Compound & Symmetry & Functional & Result \\
\hline
HfSnS$_{4}$ & Cm & r2SCAN+D3(BJ) & unit cell volume 273.9 Å³; number of atoms in the cell 12; volume per atom 22.83 Å³ \\
GdScN$_{2}$ & R$\bar{3}$m & PBE & conventional cell volume (hexagonal axes) 161.3 Å³; number of atoms in the cell 12 \\
skutterudite rhodium triarsenide & - & r2SCAN & conventional cell volume 614.1 Å³; number of atoms in the cell 32; volume per atom 19.19 Å³ \\
Ca$_{4}$Ni & Pm$\bar{3}$m & PBEsol & unit-cell volume 165.9 Å³; number of atoms in the cell 5 \\